1. VCuPd2 (space group I-4m2, no. 119): MACE-MPA-0 (machine-learned potential) lowest optical phonon frequency at Γ (imaginary shown as negative) 129.9 cm-1
2. AuBi (space group Cmcm): DFT-r2SCAN V/N 24.3 A^3/atom
3. V11Mn8Al5 (space group P4/mmm, no. 123): DFT-r2SCAN maximum local magnetic moment 3.20 Bohr magnetons, volume magnetization μ_0M 0.43 T, absolute DOS spin polarization at E_F 11 %
4. YPd3Si (space group P4mm, no. 99): DFT-r2SCAN lightness (L*) 79, redness (a*) 1, color parameter b* 5, chroma C* 5